Computed values

## SrMgAu2Ga in I-4m2
DFT (r2SCAN) results
ħω_p: 5.39 eV
Fermi-surface rms average of v<sub>F</sub>: 7.04 ×10⁵ m/s
ρλ: 12.9 ×10⁻¹⁶ Ω m²
lowest plasma frequency ω<sub>p</sub>: 4.54 eV
ħω_p (max): 5.77 eV
resistivity–mean free path product along the best axis: 10.9 ×10⁻¹⁶ Ω m²

## β-Al0.25Ga1.75O3/β-Al0.75Ga1.25O3 on β-Al0.25Ga1.75O3(001)
a dielectric-dependent hybrid + spin-orbit coupling results
conduction band discontinuity ΔE<sub>c</sub> (positive if higher in β-Al<sub>0.75</sub>Ga<sub>1.25</sub>O<sub>3</sub>): 0.448 eV
calculated band gap of β-Al<sub>0.25</sub>Ga<sub>1.75</sub>O<sub>3</sub>: 5.297 eV
calculated band gap of β-Al<sub>0.75</sub>Ga<sub>1.25</sub>O<sub>3</sub>: 5.806 eV

## Sr<sub>2</sub>SbBr in R-3m, rhombohedral
optB88-vdW results
volume: 36.7 Å³/atom

## tellurium(IV) oxide (TeO<sub>2</sub>) in Fdd2, orthorhombic, (100) face, 9.7 Å thin film
TM results
remark: doubtful: it includes the strain energy of another functional's geometry
γ<sub>surf</sub>: 0.79 J m-2

## Sr<sub>3</sub>CaTe<sub>4</sub> in Cmmm, orthorhombic, temp. 600 K
r2SCAN+rVV10 results
phonon frequency at 50% of cumulative κ<sub>lat</sub> (grain size 100 nm): 57 cm-1
phonon frequency at 90% of cumulative κ<sub>lat</sub> (grain size 100 nm): 93 cm-1

## 2H-molybdenum(IV) sulfide in P6<sub>3</sub>/mmc, hexagonal, Bi<sub>S</sub> defect, under the most favorable growth conditions for the defect
r2SCAN+rVV10 with HSE06 band edges results
defect formation energy E^f for a mid-gap Fermi level: 0.85 eV

## dicopper oxide (Cu<sub>2</sub>O) in Cmcm, orthorhombic
DFT (r2SCAN) results
energy above the ground-state hull: 120 meV/atom
cohesive energy: 3.94 eV atom⁻¹
ρ<sub>calc</sub>: 6.06 g/cm3
expt.: Cu2O (Pn-3m): cohesive energy = 3.7721 eV per atom (0 K); Cu2O (cubic, Pn-3m): density = 6 g/cm³

## C4H8CuN4O8 in C2/c, (100) surface, ending in H2O3 over N and O, from the bulk band edges
r2SCAN+rVV10 results
VBM depth below vacuum: 6.75 eV

## strontium thiocyanate (Sr(SCN)<sub>2</sub>) in C2/c, monoclinic, Si<sub>N</sub> defect
r2SCAN with HSE06 band edges results
zero-phonon line for electron capture in charge state 0: 1.97 eV
d<sub>FC</sub> (electron capture, initial charge state 0): 0.59 eV
mean phonon energy ħω for electron capture at q = 0: 56 meV
classical activation energy for non-radiative electron capture by a centre of charge 0: 0.81 eV
luminescence peak if a centre of charge 0 captures an electron radiatively: 1.38 eV
emission bandwidth at 300 K for electron capture by a center of charge 0: 0.48 eV

## (01-11) BaGa<sub>2</sub>H<sub>2</sub> surface in P-3m1, trigonal, top layer H, then Ga
DFT (r2SCAN) results
tensile surface stress τ averaged over in-plane directions: 0.3 N/m

## Li<sub>2</sub>MgBr<sub>4</sub> in Cmmm, orthorhombic, Na<sub>Mg</sub> defect, under the most favorable growth conditions for the defect
r2SCAN with HSE06 band edges results
remark: further charges may be stable
defect formation energy E^f for a mid-gap Fermi level: 0.16 eV

## Ca<sub>3</sub>Ag<sub>3</sub>SiP<sub>2</sub> in P-62m, hexagonal
DFT (r2SCAN) results
principal EFG component V<sub>zz</sub> at the Si site: 3.97 ×10²¹ V/m²
EFG asymmetry parameter η at the Si site: 0.00
principal EFG component V<sub>zz</sub> at the P site: -6.09 ×10²¹ V/m²
EFG asymmetry parameter η at the P site: 0.00

## CuAuZnGeS4 in I-4
MS1 results
calculated E<sub>g</sub>: 0.60 eV

## Cs<sub>2</sub>NpI<sub>2</sub>Br<sub>4</sub> in I4/mmm, tetragonal
r2SCAN+U results
occupied I 5p band centre relative to the VBM: -0.84 eV
occupation n_4p per Br atom: 5.4
occupied Br 4p band centre relative to the VBM: -1.53 eV

## HfZr3Bi2 in Cmmm
DFT (r2SCAN) results
reflectance dip wavelength: 400 nm
R<sub>min</sub> at the reflectivity dip: 45 %

## Bi<sub>2</sub>CdS<sub>4</sub> in C2/m, monoclinic
vdW-DF3-opt2 results
calculated lowest direct bandgap: 1.37 eV